Formula & Symmetry & System & Theory & Remark & Result \\
\hline
monoclinic palladium diselenide (PdSe$_{2}$) & P2$_{1}$/c, #14 & Br$_{Se}$ center & r²SCAN+rVV10 with HSE06 band edges & further charges may be stable & emission width at 300 K (hole capture at charge -1) 0.19 eV \\
tetragonal Sr$_{3}$Te$_{2}$S & I4/mmm, #139 & S$_{i}$ center & r²SCAN+rVV10 with HSE06 band edges & further charges may be stable & emission width at 300 K (hole capture at charge -2) 0.52 eV \\